Simulation summary

wurtzite-stannite Cu2ZnGeS4 [Pmn21], holes
functional: HSE06 + SOC
(S²σ/τ)_max at T = 300 K subject to abs(S) ≥ 100 μV/K: 4.8 ×10¹⁰ W/(m K² s)

monoclinic MgHg2Te3 [Cc, no. 9], p-type conduction
functional: r²SCAN + SOC
remark: The undoped crystal's own electrons and holes change the coefficient by 10 μV/K or more up to 10¹⁸ per cm³ at 600 K and up to 10¹⁹ at 900 K, and the second set's often at heavier doping and lower temperature too. Those values, of which some even have their sign reversed, hang on the gap, and on giving electrons and holes the same relaxation time. r2SCAN usually makes a gap too narrow. HSE06 gives these bands a gap of 0.77 eV
maximum power factor per unit relaxation time (PF/τ) at 300 K: 5.7 ×10¹⁰ W/(m K² s)
maximum power factor per unit relaxation time (PF/τ) at 600 K: 16 ×10¹⁰ W/(m K² s)
maximum power factor per unit relaxation time (PF/τ) at 900 K: 28 ×10¹⁰ W/(m K² s)

tetragonal SrGaAlTe4 [P4/nbm, no. 125], conduction electrons
functional: HSE06 + SOC
(S²σ/τ)_max at T = 600 K subject to abs(S) ≥ 100 μV/K: 5.7 ×10¹⁰ W/(m K² s)
(S²σ/τ)_max at T = 900 K subject to abs(S) ≥ 100 μV/K: 15 ×10¹⁰ W/(m K² s)

rhombohedral ordered CdTe0.25Se0.75 [R3m, no. 160], conduction electrons
functional: HSE06 + SOC
maximum power factor per unit relaxation time (PF/τ) at 300 K: 1.3 ×10¹⁰ W/(m K² s)
maximum power factor per unit relaxation time (PF/τ) at 600 K: 3.5 ×10¹⁰ W/(m K² s)
maximum power factor per unit relaxation time (PF/τ) at 900 K: 6.3 ×10¹⁰ W/(m K² s)

CdCON2H4Cl2 [P-1], holes
functional: HSE06 + SOC
remark: The holes are so heavy that they may hop rather than move in bands, which the calculation assumes
maximum power factor per unit relaxation time (PF/τ) at 300 K: 6.1 ×10¹⁰ W/(m K² s)
maximum power factor per unit relaxation time (PF/τ) at 600 K: 5.9 ×10¹⁰ W/(m K² s)
maximum power factor per unit relaxation time (PF/τ) at 900 K: 6.1 ×10¹⁰ W/(m K² s)

monoclinic HfSn(PO4)2 [C2/m, no. 12], conduction electrons
functional: HSE06 + SOC
maximum power factor per unit relaxation time (PF/τ) at 300 K: 18 ×10¹⁰ W/(m K² s)
maximum power factor per unit relaxation time (PF/τ) at 600 K: 25 ×10¹⁰ W/(m K² s)
maximum power factor per unit relaxation time (PF/τ) at 900 K: 26 ×10¹⁰ W/(m K² s)

alpha-Sn, p-type conduction
functional: r²SCAN + SOC
remark: The undoped crystal's own electrons and holes change the coefficient by 10 μV/K or more up to 10¹⁹ per cm³ at 300 K, up to 10²⁰ at 600 K and up to 10²⁰ at 900 K, and the second set's often at heavier doping and lower temperature too. Those values, of which some even have their sign reversed, hang on the overlap, and on giving electrons and holes the same relaxation time. r2SCAN can close a real gap. HSE06 gives these bands no gap
maximum power factor per unit relaxation time (PF/τ) at 300 K: 4.5 ×10¹⁰ W/(m K² s)
maximum power factor per unit relaxation time (PF/τ) at 600 K: 17 ×10¹⁰ W/(m K² s)
maximum power factor per unit relaxation time (PF/τ) at 900 K: 35 ×10¹⁰ W/(m K² s)

orthorhombic Ca2BN2Cl [Pnma, no. 62], conduction electrons
functional: r²SCAN + SOC
maximum power factor per unit relaxation time (PF/τ) at 300 K: 8.1 ×10¹⁰ W/(m K² s)
maximum power factor per unit relaxation time (PF/τ) at 900 K: 26 ×10¹⁰ W/(m K² s)

ScIr3B4 [P63/m], holes
functional: r²SCAN + SOC
remark: The undoped crystal's own electrons and holes change the coefficient by 10 μV/K or more up to 10²¹ per cm³ at 300 K, up to 10²¹ at 600 K and up to 10²¹ at 900 K, and the second set's often at heavier doping and lower temperature too. Those values hang on the overlap, and on giving electrons and holes the same relaxation time. r2SCAN can close a real gap. HSE06 gives these bands no gap
maximum power factor per unit relaxation time (PF/τ) at 300 K: 3.5 ×10¹⁰ W/(m K² s)
maximum power factor per unit relaxation time (PF/τ) at 600 K: 4.4 ×10¹⁰ W/(m K² s)
maximum power factor per unit relaxation time (PF/τ) at 900 K: 2.2 ×10¹⁰ W/(m K² s)

Cu2O [Fd-3m], electrons
functional: HSE06 + SOC
maximum power factor per unit relaxation time (PF/τ) at 300 K: 4.2 ×10¹⁰ W/(m K² s)
maximum power factor per unit relaxation time (PF/τ) at 600 K: 12 ×10¹⁰ W/(m K² s)
maximum power factor per unit relaxation time (PF/τ) at 900 K: 21 ×10¹⁰ W/(m K² s)

tetragonal AgAlSiO4 [I-4, no. 82], conduction electrons
functional: r²SCAN + SOC
maximum power factor per unit relaxation time (PF/τ) at 300 K: 2.8 ×10¹⁰ W/(m K² s)
maximum power factor per unit relaxation time (PF/τ) at 600 K: 7.9 ×10¹⁰ W/(m K² s)
maximum power factor per unit relaxation time (PF/τ) at 900 K: 14 ×10¹⁰ W/(m K² s)

tetragonal Ag2CdSnTe4 [I-42m, no. 121], p-type conduction
functional: HSE06 + SOC
maximum power factor per unit relaxation time (PF/τ) at 300 K: 4.9 ×10¹⁰ W/(m K² s)
maximum power factor per unit relaxation time (PF/τ) at 600 K: 15 ×10¹⁰ W/(m K² s)
maximum power factor per unit relaxation time (PF/τ) at 900 K: 30 ×10¹⁰ W/(m K² s)

tetragonal CuIn3P2S2 [P-4m2, no. 115], p-type conduction
functional: r²SCAN + SOC
remark: The undoped crystal's own electrons and holes change the coefficient by 10 μV/K or more up to 10¹⁸ per cm³ at 300 K, up to 10¹⁹ at 600 K and up to 10²⁰ at 900 K, and the second set's often at heavier doping and lower temperature too. Those values, of which some even have their sign reversed, hang on the gap, and on giving electrons and holes the same relaxation time. r2SCAN usually makes a gap too narrow. HSE06 gives these bands a gap of 1.02 eV
maximum power factor per unit relaxation time (PF/τ) at 300 K: 12 ×10¹⁰ W/(m K² s)
maximum power factor per unit relaxation time (PF/τ) at 600 K: 25 ×10¹⁰ W/(m K² s)
maximum power factor per unit relaxation time (PF/τ) at 900 K: 37 ×10¹⁰ W/(m K² s)

scheelite CaWO4, p-type conduction
functional: r²SCAN + SOC
maximum power factor per unit relaxation time (PF/τ) at 300 K: 18 ×10¹⁰ W/(m K² s)
maximum power factor per unit relaxation time (PF/τ) at 600 K: 29 ×10¹⁰ W/(m K² s)
maximum power factor per unit relaxation time (PF/τ) at 900 K: 31 ×10¹⁰ W/(m K² s)

La2O(CN2)2 [C2/c], holes
functional: HSE06 + SOC
maximum power factor per unit relaxation time (PF/τ) at 300 K: 17 ×10¹⁰ W/(m K² s)
maximum power factor per unit relaxation time (PF/τ) at 600 K: 35 ×10¹⁰ W/(m K² s)
maximum power factor per unit relaxation time (PF/τ) at 900 K: 45 ×10¹⁰ W/(m K² s)

triclinic BiAlBr6 [P-1, no. 2], p-type conduction
functional: HSE06 + SOC
maximum power factor per unit relaxation time (PF/τ) at 300 K: 5.3 ×10¹⁰ W/(m K² s)
maximum power factor per unit relaxation time (PF/τ) at 600 K: 6.0 ×10¹⁰ W/(m K² s)